According to r²SCAN, W2MoAl (P4_2/mmc, tetragonal) has a mean Bader effective charge QB of W of -0.67 e, a mean Bader effective charge QB of Mo of -0.20 e and a mean Bader effective charge QB of Al of 1.54 e.
According to r²SCAN, Ca4RhZn (C2/c) has a mean Bader effective charge QB of Ca of 1.16 e, a mean Bader effective charge QB of Rh of -2.35 e and a mean Bader effective charge QB of Zn of -2.30 e.